First-principles data

compound; space group; case; method; remark; result
alpha-samarium(III) sulfide; Pnma, No. 62; at 600 kelvin; r²SCAN; -; "lattice thermal conductivity 1.4 W/(m K); isotopically pure lattice thermal conductivity 1.4 W/(m K); lattice thermal conductivity in 100 nm grains 1.2 W/(m K); lattice thermal diffusivity 0.79 mm²/s; isochoric heat capacity 1.77 MJ/(m³ K); heat capacity weighted anharmonic linewidth percent of frequency 4.5"
LaMgBePN4; P31, No. 144; -; r²SCAN; -; volume 11 Å³/atom
CrSnO2; P63/mmc, No. 194; -; r²SCAN+U; without LO-TO splitting; highest zone-center phonon 591 cm-1
LiCd2AlSe4; I-4, No. 82; P = 2 GPa; GGA-PBEsol; -; "lowest optical phonon at the zone centre (negative if imaginary) 43.88 cm⁻¹; mean electronic relative permittivity 6.204; long-wavelength refractive index (mean over directions) 2.491; birefringence (extraordinary less ordinary index) -0.038"
YPdCu; P-6m2, No. 187; -; r²SCAN; -; "field gradient Vzz (Cu) 6.06 ×10²¹ V/m²; field gradient's asymmetry (Cu) 0.00; quadrupole coupling size (Cu) 32.2 MHz; highest NQR line (Cu) 16.1 MHz"
pyrite-type GeN2; Pa-3, No. 205; Ge 3d5/2 core-level photoemission; HSE; -; binding energy from the valence band top 29.72 eV
Mn3Pt7; C2/m; -; r²SCAN; -; nearest neighbours (Mn–Pt) 2.73 Å
Ca2BiVO6; Cmc21, No. 36; interstitial H; HSE; further charges may be stable; "transition level above valence band (+1/0) 2.96 eV; transition level below conduction band (+1/0) 1.25 eV; transition level above valence band (0/-1) 3.17 eV; transition level below conduction band (0/-1) 1.04 eV"
Sc2BiSbTe6; -; Br substituting for Te (site 1 of 6) in a sheet, 1 in 12; r²SCAN; doubtful; work function 4.5 eV
hexagonal elpasolite Cs2NaAlF6; R-3m, No. 166; -; r²SCAN; -; "mean on site force constant (Cs) 46 N/m; mean on site force constant (Na) 60 N/m; mean on site force constant (Al) 375 N/m; mean on site force constant (F) 112 N/m"
BaB2Se6; Cmce; Se vacancy, site 16g at 0.21 0.19 0.59; DD-RSH-CAM; -; "transition level above valence band (+2/+1) 0.37 eV; transition level below conduction band (+2/+1) 2.84 eV; transition level above valence band (+1/0) 0.59 eV; transition level below conduction band (+1/0) 2.63 eV"
ordered NaBa0.75Sr0.25TiTaO6; R3m, No. 160; -; r²SCAN+rVV10; -; volume 12 Å³/atom
SrGaSbO; P63mc, No. 186; -; r²SCAN; -; "electrons per atom (filled shells, Sb 5p) 3.9; band centre from the valence band top (filled shells, Sb 5p) -2.36 eV; electrons per atom (filled shells, O 2p) 5.2; band centre from the valence band top (filled shells, O 2p) -3.68 eV"
Ag4Cu6F19; I23, No. 197; -; HSE; -; computed band gap 0.8 eV
YMgInGe2; P3m1; -; r²SCAN; -; "elastic constant (C11) 133 GPa; elastic constant (C12) 38.5 GPa; elastic constant (C13) 34.9 GPa; elastic constant (C33) 115 GPa; elastic constant (C44) 47.9 GPa; elastic constant (C14) 4.3 GPa"
ordered Hg0.5Zn0.5Se; Pmn21, No. 31; -; r²SCAN with spin–orbit coupling; The undoped crystal's own electrons and holes change the coefficient by 10 μV/K or more up to 10¹⁸ per cm³ at 600 K and up to 10¹⁹ at 900 K, and the second set's often at heavier doping and lower temperature too. Those values, of which some even have their sign reversed, hang on the gap, and on giving electrons and holes the same relaxation time. r2SCAN usually makes a gap too narrow. HSE06 gives these bands a gap of 0.81 eV; "undoped Seebeck coefficient with scattering by density of states (300 K) -525 μV/K; undoped Seebeck coefficient with scattering by density of states (600 K) -255 μV/K; undoped Seebeck coefficient with scattering by density of states (900 K) -169 μV/K"
KV2Br6; C2/m, No. 12; -; r²SCAN+U+rVV10; -; "log moment slope with log volume 0.03; hydrostatic bulk modulus 17.0 GPa"
Sr2CdBi2; Cmc21, No. 36; -; PET-OMat-S (machine-learned potential); -; "shear modulus (Hill average) 15.32 GPa; Young's modulus (Hill average) 38.36 GPa; Poisson's ratio (Hill average) 0.252; longitudinal speed of sound in a polycrystal 2.681 km/s; transverse speed of sound in a polycrystal 1.543 km/s; elastic Debye temperature 153.9 K"
LiUO2(PO4)·4H2O; P4/n; -; r²SCAN+rVV10; -; "elastic constant (C11) 103 GPa; elastic constant (C12) 5.0 GPa; elastic constant (C13) 19.4 GPa; elastic constant (C33) 42.4 GPa; elastic constant (C44) 8.3 GPa; elastic constant (C66) 15.8 GPa"
thallium tetrafluoroaluminate; C2/c, No. 15; -; r²SCAN; -; elastic constant (C46) -11.3 GPa
Mg4CdZnS6; P2/m, No. 10; P = 8 GPa; optB86b-vdW; -; hole mass (harmonic mean over directions) 0.712 m_e
LiMnFeF6; P321, No. 150; -; r²SCAN+U; -; "electrons per atom (filled shells, Mn 3d) 5.1; band centre from the valence band top (filled shells, Mn 3d) -1.68 eV; electrons per atom (filled shells, Fe 3d) 5.5; band centre from the valence band top (filled shells, Fe 3d) -6.80 eV; electrons per atom (filled shells, F 2p) 5.7; band centre from the valence band top (filled shells, F 2p) -4.26 eV"
Na2CuMnCl6; P1, No. 1; -; r²SCAN+U; -; "energy above hull 37 meV/atom; density 2.56 g/cm³"
GeSiC; I-4m2; -1.5% biaxial strain in the (001) plane; r²SCAN; -; volume 14 Å³/atom
GdH2Cl; R-3m, No. 166; -; r²SCAN+rVV10; -; magnetic moment 0.0 μB/atom
Ru2NiCuAl2; P4mm, No. 99; -; r²SCAN; -; volume 13 Å³/atom
Ga2Se5; C2/m; -; r²SCAN+rVV10; -; "elastic constant (C11) 30.1 GPa; elastic constant (C12) 8.2 GPa; elastic constant (C13) 9.8 GPa; elastic constant (C22) 101 GPa; elastic constant (C23) 18.0 GPa; elastic constant (C33) 40.5 GPa"
Ca2InRuO6; P21/c, No. 14; -; r²SCAN; -; "mean Bader charge (Ca) 1.60 e; mean Bader charge (In) 1.97 e; mean Bader charge (Ru) 2.14 e; mean Bader charge (O) -1.22 e"
ordered InAl0.5Ga2.5P3Bi; Pm, No. 6; -; r²SCAN; -; mean distance from the Bi site to its 4 nearest neighbours 2.657 Å
Hg2AsO3; P-31m, No. 162; -; HSE; -; "computed least direct gap 1.60 eV; computed band gap with spin-orbit coupling 1.44 eV"
RuCuBi2O6; R3, No. 146; P = 6 GPa; r²SCAN; "not the ground state; doubtful; without LO-TO splitting"; highest zone-center phonon 614 cm-1
Zr3C2O; C2/m, No. 12; -; r²SCAN; -; "mean Bader charge (Zr) 1.95 e; mean Bader charge (C) -2.17 e; mean Bader charge (O) -1.50 e"